Compound & Space group & System & Method & Remark & Result \\
\hline
orthorhombic KCuS & Pnma & substitutional Zn on the Cu site (Zn$_\text{Cu}$) & HSE & - & (+/0) thermodynamic transition level above the valence band edge 2.09 eV; (+/0) thermodynamic transition level below the conduction band edge 0.85 eV; (0/-) thermodynamic transition level above the valence band edge 2.58 eV; (0/-) thermodynamic transition level below the conduction band edge 0.36 eV \\
zincospiroffite (Zn$_{2}$Te$_{3}$O$_{8}$) & - & vacant O site (Va$_\text{O}$), on the 8f position with (x, y, z) = (0.08, 0.09, 0.35) & HSE & further charges may be stable & (2+/0) thermodynamic transition level above the valence band edge 2.32 eV; (2+/0) thermodynamic transition level below the conduction band edge 2.43 eV \\
monoclinic Bi$_{4}$V$_{2}$O$_{11}$ & Cm & interstitial H (H$_\text{i}$) & DD-RSH-CAM & further charges may be stable; The perfect crystal gains by a distortion that a defect or a carrier set off in another calculation, so it is probably unstable at 0 K, and these numbers are for the undistorted form & (+/0) thermodynamic transition level above the valence band edge 2.24 eV; (+/0) thermodynamic transition level below the conduction band edge 2.19 eV \\
monoclinic hafnia & P2$_{1}$/c & pair made of substitutional Lu on the Hf site and interstitial Li (Lu$_\text{Hf}$–Li$_\text{i}$) & HSE & - & (+/0) thermodynamic transition level above the valence band edge 0.26 eV; (+/0) thermodynamic transition level below the conduction band edge 5.43 eV \\
Cu4CdZnSn2S8 & P-42m & In on Cd's site & HSE & - & (+/0) thermodynamic transition level above the valence band edge 1.12 eV; (+/0) thermodynamic transition level below the conduction band edge 0.01 eV \\
KCaF3 & Pnma & S on F's site, site 8d at 0.21 0.54 0.71 & HSE & further charges may be stable & (0/-) thermodynamic transition level above the valence band edge 4.98 eV; (0/-) thermodynamic transition level below the conduction band edge 3.99 eV \\
Ba2Ge & Pnma & K on Ba's site, site 4c at 0.02 0.25 0.17 & HSE & - & (0/-) thermodynamic transition level above the valence band edge 0.00 eV; (0/-) thermodynamic transition level below the conduction band edge 0.31 eV \\
rhombohedral Sr$_{3}$ZnPdO$_{6}$ & R-3c & substitutional N on the O site (N$_\text{O}$) & DD-RSH-CAM & further charges may be stable & (2+/0) thermodynamic transition level above the valence band edge 1.85 eV; (2+/0) thermodynamic transition level below the conduction band edge 3.47 eV; (0/-) thermodynamic transition level above the valence band edge 3.16 eV; (0/-) thermodynamic transition level below the conduction band edge 2.17 eV \\
4H-SiC & P63mc & Y on C's site, site 2a at 0 0 0.19 & HSE & further charges may be stable & (3+/2+) thermodynamic transition level above the valence band edge 1.22 eV; (3+/2+) thermodynamic transition level below the conduction band edge 1.93 eV; (2+/+) thermodynamic transition level above the valence band edge 1.95 eV; (2+/+) thermodynamic transition level below the conduction band edge 1.19 eV; (+/-) thermodynamic transition level above the valence band edge 2.56 eV; (+/-) thermodynamic transition level below the conduction band edge 0.58 eV \\
cubic ordered In$_{0.75}$Al$_{0.25}$P & P-43m & substitutional C on the P site (C$_\text{P}$) & r²SCAN with HSE06 band edges & - & (0/-) thermodynamic transition level above the valence band edge 0.08 eV; (0/-) thermodynamic transition level below the conduction band edge 1.92 eV \\
Bi2Se2S & Pnma & Bi vacancy, site 4c at 0.01 0.25 0.17 & r²SCAN+rVV10 with HSE06 band edges & - & (3+/+) thermodynamic transition level above the valence band edge 0.42 eV; (3+/+) thermodynamic transition level below the conduction band edge 1.11 eV; (+/3-) thermodynamic transition level above the valence band edge 0.74 eV; (+/3-) thermodynamic transition level below the conduction band edge 0.79 eV \\
triclinic Ba$_{3}$SrSb$_{2}$O$_{9}$ & P-1 & substitutional Si on the Sb site (Si$_\text{Sb}$), Wyckoff position 2i (0.36, 0.69, 0.16) & HSE & - & (0/-) thermodynamic transition level above the valence band edge 1.58 eV; (0/-) thermodynamic transition level below the conduction band edge 3.55 eV \\
2H-tungsten diselenide & P6$_{3}$/mmc & pair made of substitutional O on the Se site and substitutional P on the Se site (O$_\text{Se}$–P$_\text{Se}$) & HSE & at or just beyond a band edge in HSE06 & (+/0) thermodynamic transition level above the valence band edge -0.10 eV; (+/0) thermodynamic transition level below the conduction band edge 1.55 eV \\
orthorhombic CsAsSe$_{2}$ & Pbca & substitutional Ni on the As site (Ni$_\text{As}$) & DD-RSH-CAM & further charges may be stable & (+/-) thermodynamic transition level above the valence band edge 0.33 eV; (+/-) thermodynamic transition level below the conduction band edge 2.18 eV \\
m-zirconium dioxide & - & pair made of substitutional Sr on the Zr site and a vacant O site (Sr$_\text{Zr}$–Va$_\text{O}$) & HSE & the host may rearrange around Sr_Zr–v_O(+2) & (2+/0) thermodynamic transition level above the valence band edge 0.89 eV; (2+/0) thermodynamic transition level below the conduction band edge 4.32 eV \\
monoclinic Ti$_{2}$Ir$_{2}$BiAs & Pm & substitutional Si on the As site (Si$_\text{As}$), site at 0.99 0 0.51, multiplicity 1, Wyckoff letter a & HSE & - & (0/-) thermodynamic transition level above the valence band edge 0.01 eV; (0/-) thermodynamic transition level below the conduction band edge 1.23 eV \\
zinc-blende Si$_{0.5}$Ge$_{0.5}$ & - & germanium divacancy (Va$_\text{Ge}$–Va$_\text{Ge}$), chemically ordered alloy & HSE & v_Ge–v_Ge(0) can rearrange into a lower defect; v_Ge–v_Ge(-1) can rearrange into a lower defect & (0/-) thermodynamic transition level above the valence band edge 0.37 eV; (0/-) thermodynamic transition level below the conduction band edge 0.73 eV \\
monoclinic IGZO & P2/m & zinc divacancy (Va$_\text{Zn}$–Va$_\text{Zn}$), chemically ordered alloy & PBE0 & v_Zn–v_Zn(-4) may not be converged; v_Zn–v_Zn can rearrange into a lower defect & (3-/4-) thermodynamic transition level above the valence band edge 2.64 eV \\
alpha-quartz SiO2 & P3221 & Mg on Si's site next to interstitial Cu & HSE & Mg_Si–Cu_i(0) can rearrange into a lower defect; Mg_Si–Cu_i can rearrange into a lower defect & (0/-) thermodynamic transition level above the valence band edge 3.95 eV; (0/-) thermodynamic transition level below the conduction band edge 3.83 eV \\
Mg2ZnSeS2 & Cmc21 & Se vacancy & HSE & - & (2+/0) thermodynamic transition level above the valence band edge 2.09 eV; (2+/0) thermodynamic transition level below the conduction band edge 1.72 eV; (0/-) thermodynamic transition level above the valence band edge 3.67 eV; (0/-) thermodynamic transition level below the conduction band edge 0.14 eV; (-/2-) thermodynamic transition level above the valence band edge 3.78 eV; (-/2-) thermodynamic transition level below the conduction band edge 0.04 eV \\
monoclinic titanium pyroarsenate & C2/c & vacant O site (Va$_\text{O}$), on the 8f position with (x, y, z) = (0.24, 0.01, 0.92) & HSE & further charges may be stable & (2+/0) thermodynamic transition level above the valence band edge 2.35 eV; (2+/0) thermodynamic transition level below the conduction band edge 2.23 eV \\
NdSF & P4/nmm & S vacancy & DD-RSH-CAM & further charges may be stable; 4f levels left out & (2+/+) thermodynamic transition level above the valence band edge 2.50 eV; (2+/+) thermodynamic transition level below the conduction band edge 0.14 eV \\
trigonal MgZnSeS & P3m1 & vacant Se site (Va$_\text{Se}$) & DD-RSH-CAM & further charges may be stable & (2+/+) thermodynamic transition level above the valence band edge 2.01 eV; (2+/+) thermodynamic transition level below the conduction band edge 1.64 eV; (+/0) thermodynamic transition level above the valence band edge 2.10 eV; (+/0) thermodynamic transition level below the conduction band edge 1.55 eV \\
cubic NaYRuH$_{6}$ & F-43m & vacant Y site (Va$_\text{Y}$) & HSE & further charges may be stable & (3+/2+) thermodynamic transition level above the valence band edge 0.18 eV; (3+/2+) thermodynamic transition level below the conduction band edge 3.77 eV; (2+/+) thermodynamic transition level above the valence band edge 1.02 eV; (2+/+) thermodynamic transition level below the conduction band edge 2.92 eV; (+/-) thermodynamic transition level above the valence band edge 1.50 eV; (+/-) thermodynamic transition level below the conduction band edge 2.44 eV \\
Rh2O3(II)-type indium(III) oxide & - & substitutional C on the O site (C$_\text{O}$), crystallographic site 8d, x/a = 0.15, y/b = 0.39, z/c = 0.4 & DD-RSH-CAM & further charges may be stable & (+/0) thermodynamic transition level above the valence band edge 3.35 eV; (+/0) thermodynamic transition level below the conduction band edge 0.01 eV \\
monoclinic AgZnInTe$_{3}$ & Cm & substitutional Mg on the In site (Mg$_\text{In}$) & HSE & - & (0/-) thermodynamic transition level above the valence band edge 0.03 eV; (0/-) thermodynamic transition level below the conduction band edge 0.99 eV \\
monoclinic Sr$_{6}$Sc$_{2}$Al$_{4}$O$_{15}$ & C2 & substitutional F on the O site (F$_\text{O}$), Wyckoff position 4c at (0.07, 0.61, 0.69) & r²SCAN with HSE06 band edges & further charges may be stable & (+/-) thermodynamic transition level above the valence band edge 4.84 eV; (+/-) thermodynamic transition level below the conduction band edge 0.94 eV \\
B8 barium monoxide & - & substitutional F on the O site (F$_\text{O}$) & r²SCAN with HSE06 band edges & further charges may be stable & (+/0) thermodynamic transition level above the valence band edge 3.79 eV; (+/0) thermodynamic transition level below the conduction band edge 0.02 eV \\
orthorhombic Zn$_{2}$AlO$_{2}$N & Cmc2$_{1}$ & N-on-O antisite (N$_\text{O}$) & r²SCAN with HSE06 band edges & - & (+/0) thermodynamic transition level above the valence band edge 0.69 eV; (+/0) thermodynamic transition level below the conduction band edge 2.62 eV; (0/-) thermodynamic transition level above the valence band edge 1.50 eV; (0/-) thermodynamic transition level below the conduction band edge 1.81 eV \\
monoclinic Rb$_{3}$Tl$_{2}$I$_{5}$ & C2/m & interstitial Tl (Tl$_\text{i}$) & r²SCAN+rVV10 with HSE06 band edges & - & (+/0) thermodynamic transition level above the valence band edge 2.52 eV; (+/0) thermodynamic transition level below the conduction band edge 1.28 eV; (0/-) thermodynamic transition level above the valence band edge 3.17 eV \\
CuPN2 & I-42d & interstitial Li & r²SCAN with HSE06 band edges & - & (+/0) thermodynamic transition level above the valence band edge 3.23 eV; (+/0) thermodynamic transition level below the conduction band edge 0.05 eV \\
monoclinic Li$_{2}$B$_{6}$O$_{9}$F$_{2}$ & Cc & substitutional Be on the B site (Be$_\text{B}$), site at 0.04 0.37 0.6, multiplicity 4, Wyckoff letter a & HSE & further charges may be stable & (0/-) thermodynamic transition level above the valence band edge 1.81 eV; (0/-) thermodynamic transition level below the conduction band edge 6.31 eV \\